Simulation summary

* trigonal CaRbSbBr₆ in P312, trigonal: r2SCAN volume of the conventional unit cell (9 atoms) 354.3 Å³
* tetragonal Al₂FeS₄ in I4̄, tetragonal: r2SCAN volume of the conventional unit cell (14 atoms) 295.8 Å³
* rhombohedral ScBiBr₆ in R3̄, rhombohedral: r2SCAN+rVV10 volume of the conventional unit cell (hexagonal axes) 733.2 Å³, number of formula units Z 3, volume per atom 30.55 Å³
* tetragonal IrLaAs in I4₁md, tetragonal: r2SCAN volume of the conventional unit cell (Z = 4) 265.8 Å³
* CdIn2SiO6 in R-3: r2SCAN volume of the conventional unit cell (hexagonal axes, 30 atoms) 340.7 Å³
* monoclinic Fr₃HBrCl in C2/m, monoclinic: rMS-RPBEl volume of the conventional unit cell (24 atoms) 1204 Å³
* cubic SnOS in P2₁3, cubic: LDA volume of the conventional unit cell (12 atoms) 188.4 Å³
* trigonal Zn₂SrF₆ in P3̄1m, trigonal: PET-MAD-S 1.6 (machine-learned potential) volume of the conventional unit cell (Z = 1) 127.5 Å³
* α-quartz SiO₂: r2SCAN volume of the conventional unit cell (9 atoms) 113.8 Å³
* rhombohedral CoTiO₃ in R3̄, rhombohedral: MACE-MPA-0 (machine-learned potential) volume of the conventional unit cell (hexagonal axes) 319.5 Å³, number of formula units Z 6, volume per atom 10.65 Å³
* orthorhombic Ti₃Sb in Cmcm, orthorhombic: PBEsol volume of the conventional unit cell 273.8 Å³, number of atoms in the cell 16, volume per atom 17.11 Å³
* monoclinic Ac₂La₆O₁₀NF in P2/m, monoclinic: r2SCAN volume of the conventional unit cell 342.6 Å³, number of atoms in the cell 20, volume per atom 17.13 Å³
* hexagonal AlInMg₂O₅ in P6₃/mmc, hexagonal: PBEsol volume of the conventional unit cell 204.9 Å³, number of atoms in the cell 18
* rhombohedral MnMg₄O₅ in R3̄m, rhombohedral: r2SCAN+U volume of the conventional unit cell (hexagonal axes, 30 atoms) 288.9 Å³
* Ba3Zn2Ga in C2/c: r2SCAN volume of the conventional unit cell 827.3 Å³, number of atoms in the cell 24
* tetragonal CuMgBa in P4/nmm, tetragonal: r2SCAN volume of the conventional unit cell (Z = 2) 182.1 Å³
* cubic Ge₃As₄ in P4̄3m, cubic: PET-OMat-S (machine-learned potential) volume of the conventional unit cell (7 atoms) 169.2 Å³
* tetragonal AlLiSe₂ in I4̄2d, tetragonal: r2SCAN volume of the conventional unit cell 371.2 Å³, number of formula units Z 4
* tetragonal Ir₆Rh₂Cu₃PS₁₆ in I4̄2m, tetragonal: HSE06 volume of the conventional unit cell 1929 Å³, number of atoms in the cell 112, volume per atom 17.22 Å³
* monoclinic CdCuCsSeS in C2/m, monoclinic: PBEsol volume of the conventional unit cell (Z = 4) 547.5 Å³
* monoclinic Sn₄PdRb₄ in C2/c, monoclinic: PBE volume of the conventional unit cell 1435 Å³, number of formula units Z 4, volume per atom 39.87 Å³
* tetragonal AgZnTa in P4/nmm, tetragonal: PBEsol volume of the conventional unit cell 95.93 Å³, number of formula units Z 2, volume per atom 15.99 Å³
* orthorhombic Tl₂SCl₆ in Immm, orthorhombic: PET-MAD-S 1.6 (machine-learned potential) volume of the conventional unit cell (18 atoms) 467.7 Å³, volume per atom 25.98 Å³
* La2VO5 in Pnma: r2SCAN+U volume of the conventional unit cell (32 atoms) 491.8 Å³
* monoclinic In₂PSb in Cm, monoclinic: PBEsol volume of the conventional unit cell 474.7 Å³, number of formula units Z 4, volume per atom 29.67 Å³
* tetragonal Tl₃Cs₂I₅Br₂ in P4/mmm, tetragonal: r2SCAN+rVV10 volume of the conventional unit cell 537.4 Å³, number of atoms in the cell 12, volume per atom 44.78 Å³
* hexagonal Nb₂P₃ in P6̄m2, hexagonal: PBEsol volume of the conventional unit cell (Z = 1) 81.93 Å³
* tetragonal Ir₄LiKB₄ in P4/mmm, tetragonal: PBE volume of the conventional unit cell (10 atoms) 150.0 Å³, volume per atom 15.00 Å³
* cubic BaB₆ in Pm3̄m, cubic: PBE volume of the conventional unit cell (Z = 1) 78.32 Å³, volume per atom 11.19 Å³
* La4O5 in P-3m1: r2SCAN volume of the conventional unit cell (Z = 7) 1162 Å³
* orthorhombic PtNa₂AsP in Cmcm, orthorhombic: PBE volume of the conventional unit cell (20 atoms) 436.4 Å³
* monoclinic NiCo₂B₂ in C2/m, monoclinic: r2SCAN volume of the conventional unit cell 166.8 Å³, number of atoms in the cell 20